Cr2GaC [C2/m]
functional: DFT (PBEsol)
remark: doubtful: it relaxed to a cell whose proportions differ from the given one's by over 8%
average volume per atom: 11.0 Å³ per atom